{"compound": "ScIr2Si2", "space_group": "#129", "method": "r2SCAN", "remark": "metallic, and in good metals electrons carry most of the heat", "bulk-to-shear modulus ratio": 3.56, "longitudinal acoustic velocity [km s⁻¹]": 5.22, "transverse elastic wave velocity v_t [km s⁻¹]": 2.36, "average acoustic velocity [km s⁻¹]": 2.66, "Debye temperature [K]": 316, "minimum lattice thermal conductivity [W/(m·K)]": 0.88}
{"compound": "Pd5SnTe2", "space_group": "#139", "method": "r²SCAN+D3(BJ)", "lattice parameter along the a axis [angstrom]": 4.009, "lattice parameter c [angstrom]": 19.48, "calculated density [g/cc]": 9.610, "mean nearest-neighbor separation [angstrom]": 2.684, "average spacing between neighboring layers [angstrom]": 9.742}
{"compound": "Sr3Pd2P3", "space_group": "#189", "method": "r2SCAN", "ΔE_f [eV/atom]": -1.07}
{"compound": "CuPN2", "space_group": "#122", "system": "H_i", "method": "r²SCAN with HSE06 band edges", "remark": "further charges may be stable", "transition level ε(1+/1−) measured from the VBM [eV]": 2.18, "transition level ε(1+/1−) measured down from the CBM [eV]": 1.10}